First-principles data

Compound	Symmetry	Theory	Result
Cu2CoGeSe4	Pmn21	r2SCAN shifted to the HSE06 gap	refractive index at long wavelengths 3.16; electronic permittivity 9.98; refractive index at 589 nm 3.44; birefringence at long wavelengths 0.184; birefringence at 589 nm 0.256; onset of direct absorption at 1 per μm 1.49 eV
PbTe(100) [Fm-3m]/Ba2PCl(10-14) [R-3m] heterointerface	-	r2SCAN+rVV10 with HSE06 band edges	valence offset (film less substrate) 0.78 eV
Ag3BO3	R-3c, #167	r2SCAN with HSE06 band edges	p type limit above valence band -0.08 eV; n type limit below conduction band 0.37 eV
Co6Al5Si	Cmmm, #65	r2SCAN	states at the Fermi level 0.23 per eV per atom